{"compound": "AlWO4(20-1)/CuInS2(101) interface", "method": "r2SCAN+rVV10", "work of separation [J/m²]": 0.934, "shortest distance across [Å]": 2.23, "interface dipole [eV]": 0.704}
{"compound": "Fe(110) coating on Y2SiO5(001) (X2 oxyorthosilicate structure)", "method": "r2SCAN+rVV10", "remark": "this method failed a lab check: a work of adhesion's change between two substrates", "work of separation [J/m²]": 1.36, "work of adhesion (at most twice the metal's surface energy) [J/m²]": 1.36, "contact angle [degrees]": 122}
{"compound": "Pnma Ru4Si3(001) on R-3m NaHoS2(10-14)", "method": "r2SCAN+rVV10", "remark": "this method failed a lab check: work of separation", "work of separation [J/m²]": 1.60}
{"compound": "AuSn(10-11)/NdSb(100) interface", "method": "r2SCAN+rVV10", "work of separation [J/m²]": 1.21, "shortest distance across [Å]": 2.81, "contact potential [eV]": 0.65}
{"compound": "PdSe2(001)/hexagonal MoTe2(0001) interface", "method": "r2SCAN+rVV10", "work of separation [J/m²]": 0.367, "shortest distance across [Å]": 3.46, "interface dipole [eV]": 0.159}
{"compound": "Ni(111)/rhombohedral Ga2O3(0001) interface", "method": "r2SCAN+rVV10", "remark": "this method failed a lab check: work of separation", "work of separation [J/m²]": 1.43}
{"compound": "LaBi(100)/Ba2ZnN2(001) interface", "method": "r2SCAN+rVV10", "remark": "this method failed a lab check: work of separation", "work of separation [J/m²]": 0.738}
{"compound": "SrTl(110)/NaErS2(10-14) interface", "method": "r2SCAN+rVV10", "remark": "this method failed a lab check: work of separation", "work of separation [J/m²]": 0.698}
{"compound": "Bi2Sn2O7(110)/CuGaS2(110) interface", "method": "r2SCAN+rVV10", "work of separation [J/m²]": 0.687, "shortest distance across [Å]": 1.86, "interface dipole [eV]": -0.896}
{"compound": "Ga2Se3(010)/SrTiO3(110) interface", "method": "r2SCAN+rVV10", "work of separation [J/m²]": 1.02, "shortest distance across [Å]": 1.88, "interface dipole [eV]": 1.04}
{"compound": "TiAl(001)/Ga4GeO8(20-1) interface", "method": "r2SCAN+rVV10", "remark": "this method failed a lab check: work of separation", "work of separation [J/m²]": 1.69}
{"compound": "HfS2(0001)/Ge(111) interface", "method": "r2SCAN+rVV10", "work of separation [J/m²]": 0.56, "shortest distance across [Å]": 2.62, "interface dipole [eV]": 0.61}
{"compound": "t-HfO2(001)/RbLaSe2(11-20) interface", "method": "r2SCAN+rVV10", "work of separation [J/m²]": 0.94, "shortest distance across [Å]": 2.34, "interface dipole [eV]": 0.56}
{"compound": "Ti2AlC(0001)/ZnGa2S4(100) interface", "method": "r2SCAN+rVV10", "remark": "this method failed a lab check: work of separation", "work of separation [J/m²]": 2.77}
{"compound": "InSbS3(001)/ZnPtF6(01-12) interface", "method": "r2SCAN+rVV10", "work of separation [J/m²]": 0.193, "shortest distance across [Å]": 2.70, "interface dipole [eV]": -0.438}
{"compound": "Li(100)/BiOF(001) interface", "method": "r2SCAN+rVV10", "remark": "this method failed a lab check: work of separation", "work of separation [J/m²]": 2.32}
{"compound": "SrNb4O6(001)/Si2N2O(010) interface", "method": "r2SCAN+rVV10", "remark": "this method failed a lab check: work of separation", "work of separation [J/m²]": 2.17}
{"compound": "SrS2(001)/MnTe(10-10) interface", "method": "r2SCAN+rVV10", "work of separation [J/m²]": 1.01, "shortest distance across [Å]": 2.45, "interface dipole [eV]": 0.03}
{"compound": "KLaS2(10-14)/B2O3(01-11) interface", "method": "r2SCAN+rVV10", "work of separation [J/m²]": 0.69, "shortest distance across [Å]": 1.97, "interface dipole [eV]": -1.46}
{"compound": "InBi(001)/BaSe(100) interface", "method": "r2SCAN+rVV10", "remark": "this method failed a lab check: work of separation", "work of separation [J/m²]": 0.332}
{"compound": "PtCoO2(0001)/HfSe2(0001) interface", "method": "r2SCAN+rVV10", "remark": "this method failed a lab check: work of separation", "work of separation [J/m²]": 2.03}
{"compound": "AgAlO2(11-20)/hexagonal GaN(10-10) interface", "method": "r2SCAN+rVV10", "work of separation [J/m²]": 2.12, "shortest distance across [Å]": 1.89, "interface dipole [eV]": -0.644}
{"compound": "SrSnO3(010)/SrHfO3(010) interface", "method": "r2SCAN+rVV10", "work of separation [J/m²]": 3.20, "shortest distance across [Å]": 2.04, "interface dipole [eV]": 1.80}
{"compound": "GaP(110)/cubic GeTe(100) interface", "method": "r2SCAN+rVV10", "work of separation [J/m²]": 0.565, "shortest distance across [Å]": 2.43, "interface dipole [eV]": 0.291}
{"compound": "Co2B(110)/TaMoN(001) interface", "method": "r2SCAN+rVV10", "work of separation [J/m²]": 2.87, "shortest distance across [Å]": 1.91, "contact potential [eV]": 1.92}
{"compound": "I41/amd YSi2(103) on R-3m As(0001), fit 2", "method": "r2SCAN+rVV10", "work of separation [J/m²]": 0.554, "shortest distance across [Å]": 2.45, "contact potential [eV]": -0.0322}
{"compound": "LaPd3(100)/TbNiSb(100) interface", "method": "r2SCAN+rVV10", "remark": "this method failed a lab check: work of separation", "work of separation [J/m²]": 2.81}
{"compound": "Tl(0001) on La2O3(0001) (A-type sesquioxide structure)", "method": "r2SCAN+rVV10", "remark": "this method failed a lab check: a work of adhesion's change between two substrates", "work of separation [J/m²]": 0.48, "work of adhesion (at most twice the metal's surface energy) [J/m²]": 0.48, "contact angle [degrees]": 89}
{"compound": "MgSe2(100)/BaSnO3(100) interface", "method": "r2SCAN+rVV10", "work of separation [J/m²]": 1.02, "shortest distance across [Å]": 2.05, "interface dipole [eV]": 0.756}
{"compound": "Rb2PtS2(001)/Cu2CdGeTe4(110) interface", "method": "r2SCAN+rVV10", "work of separation [J/m²]": 0.69, "shortest distance across [Å]": 2.24, "interface dipole [eV]": -2.92}
{"compound": "TaBO4(110)/BaGeO3(001) interface", "method": "r2SCAN+rVV10", "work of separation [J/m²]": 0.906, "shortest distance across [Å]": 1.99, "interface dipole [eV]": 1.06}
{"compound": "P-62m TaN(10-11) on Pm-3m YMg(110)", "method": "r2SCAN+rVV10", "work of separation [J/m²]": 3.03, "shortest distance across [Å]": 2.17, "contact potential [eV]": 0.39}